Formula & Space group & System & Functional & Surface energy per unit area [J/m^2] \\
\hline
Y4Si3H4Br4F10 & P-1 & (001) surface & r2SCAN & 0.02 \\
C26H26O2N10S14 & P-1 & (012) slab & r2SCAN+D4 & 0.14 \\
BaCu(PO4)F & P212121 & (100) slab, top layer O, then O & r2SCAN & 0.79 \\
NiCuAl & P-3m1 & (10-10) slab, ISPIN = 1 & r2SCAN & 1.93 \\